crystal, space group, theory, remark, result
tetragonal Ba2CaWO6, "I4/m, tetragonal", r2SCAN, -, vibrational entropy (50 K) 28 J/(mol K); vibrational entropy (100 K) 84 J/(mol K); vibrational entropy (200 K) 181 J/(mol K); vibrational entropy (298 K) 257 J/(mol K); vibrational entropy (600 K) 412 J/(mol K); vibrational entropy (1000 K) 535 J/(mol K)
triclinic V7S8, "P-1, triclinic", r2SCAN, -, vibrational entropy (50 K) 15 J/(mol K); vibrational entropy (100 K) 81 J/(mol K); vibrational entropy (200 K) 238 J/(mol K); vibrational entropy (298 K) 362 J/(mol K); vibrational entropy (600 K) 606 J/(mol K); vibrational entropy (1000 K) 794 J/(mol K)
amorphous Ta66N34, -, r2SCAN, a learned potential made the glass; some cells are partly ordered, states at Fermi level 0.41 per eV per atom; bare Sommerfeld coefficient 1.17 ×10⁻⁴ k_B/K per atom
triclinic AuNp2I8, "P-1, triclinic", r2SCAN+rVV10, -, cohesive energy 3.29 eV/atom; states at Fermi level 0.16 per eV per atom; unenhanced Sommerfeld coefficient 4.2 mJ/(mol K²); density 6.11 g/cm³; formation energy with spin-orbit coupling -0.954 eV/atom